{"formula": "Cs3NbO4", "sg": "Imm2", "xc": "DFT-PBEsol", "calculated band gap Eg [eV]": 3.52}
{"formula": "AgAu3Hg4S4", "sg": "P-1", "xc": "hybrid DFT (HSE06)", "calculated band gap Eg [eV]": 1.98}
{"formula": "CH3SiNO", "sg": "Pnma", "xc": "DD-r2SCANH", "calculated band gap Eg [eV]": 9.40}
{"formula": "HfTaRu2", "sg": "Fm-3m", "xc": "DFT (r2SCAN)", "calculated band gap Eg [eV]": 0.00}